At the r2SCAN + SOC level, p-type conduction in MgIn<sub>2</sub>Se<sub>2</sub>S<sub>2</sub> (space group No. 166) shows a maximum S²σ/τ at 300 K of 16 ×10¹⁰ W/(m K² s), a maximum S²σ/τ at 600 K of 33 ×10¹⁰ W/(m K² s) and a maximum S²σ/τ at 900 K of 45 ×10¹⁰ W/(m K² s).
According to r²SCAN, spinel AlV<sub>2</sub>O<sub>4</sub> (space group No. 227) has a bulk modulus K of 217 GPa.
According to r2SCAN+U and PBEsol+U, TiWO<sub>4</sub> (space group No. 10) has a maximum polar-mode LO frequency ω<sub>LO</sub> of 791 cm^-1.
According to HSE06 + SOC, p-type conduction in KTlO (space group No. 12) has a maximum S²σ/τ at 300 K of 11 ×10¹⁰ W/(m K² s), a maximum S²σ/τ at 600 K of 26 ×10¹⁰ W/(m K² s) and a maximum S²σ/τ at 900 K of 39 ×10¹⁰ W/(m K² s).